Calculated properties

| Compound | Space group | Theory | Reflectance at 450 nm [%] | Reflectance at 550 nm [%] | Reflectance at 633 nm [%] | Reflectance at 650 nm [%] |
|---|---|---|---|---|---|---|
| InBa5Br5 | No. 12 | r2SCAN+rVV10 | 15 | 18 | 22 | 22 |
| RhFe15 | No. 221 | DFT (r2SCAN) | 50 | 53 | 54 | 54 |
| Sn2CuPd6 | No. 136 | DFT (r2SCAN) | 49 | 56 | 62 | 63 |
| Zn3RhCa3 | No. 12 | DFT (r2SCAN) | 57 | 59 | 62 | 62 |
| Co2CeSi2 | No. 139 | DFT (r2SCAN) | 38 | 50 | 53 | 53 |
| BiRhSr | No. 14 | r2SCAN+rVV10 | 41 | 46 | 49 | 50 |
| Pt7Al2Sn | I4/mmm | DFT (r2SCAN) | 61 | 60 | 62 | 63 |
| Al6NbTi | No. 123 | DFT (r2SCAN) | 57 | 53 | 50 | 50 |
| La2Ir3PtGe4 | P-4m2 | DFT (r2SCAN) | 40 | 45 | 50 | 52 |
| Nb4GaSb2 | I4/mcm | DFT (r2SCAN) | 50 | 51 | 53 | 53 |
| Ga2Mg2Ca | No. 139 | DFT (r2SCAN) | 43 | 63 | 71 | 71 |
| AlAuPr | No. 62 | DFT (r2SCAN) | 43 | 51 | 56 | 56 |
| Rh3YSi2 | No. 74 | DFT (r2SCAN) | 43 | 54 | 53 | 53 |
| IrRuNi | No. 40 | DFT (r2SCAN) | 69 | 70 | 72 | 72 |
| NiLa5Ge2 | No. 55 | DFT (r2SCAN) | 48 | 51 | 52 | 52 |
| SnIn2Pd2 | No. 59 | DFT (r2SCAN) | 63 | 61 | 65 | 65 |
| Zn3Ni2Ge | No. 227 | DFT (r2SCAN) | 55 | 61 | 62 | 62 |
| Bi2La4SbTe | No. 10 | r2SCAN+rVV10 | 36 | 36 | 36 | 36 |
| MoCr4Ru | F-43m | DFT (r2SCAN) | 58 | 67 | 70 | 71 |
| Ga4Ir4Mg3 | No. 71 | DFT (r2SCAN) | 54 | 56 | 57 | 57 |
| Rh3TaLa2Ge4 | No. 115 | DFT (r2SCAN) | 46 | 48 | 50 | 51 |
| V2TaB6 | No. 191 | DFT (r2SCAN) | 43 | 58 | 62 | 63 |
| Sr2PtZn | Amm2 | DFT (r2SCAN) | 43 | 50 | 49 | 48 |
| Zn4Au3Rh2 | No. 164 | DFT (r2SCAN) | 43 | 51 | 61 | 62 |
| SrZnSn | P63/mmc | DFT (r2SCAN) | 38 | 54 | 58 | 58 |
| Pt5Pd2Sc | No. 139 | DFT (r2SCAN) | 63 | 68 | 69 | 68 |
| Zn5Ti2Ge | No. 55 | DFT (r2SCAN) | 45 | 51 | 49 | 49 |
| Zr2HfSe4 | No. 12 | DFT (r2SCAN) | 28 | 24 | 35 | 40 |
| Ho2ReB6 | Pbam | DFT (r2SCAN) | 41 | 41 | 40 | 40 |
| L12 Pd3Yb | - | DFT (r2SCAN) | 50 | 39 | 38 | 38 |
| Ga12AuY3 | No. 123 | DFT (r2SCAN) | 71 | 73 | 70 | 70 |
| CoFe2Si | No. 99 | DFT (r2SCAN) | 55 | 56 | 57 | 58 |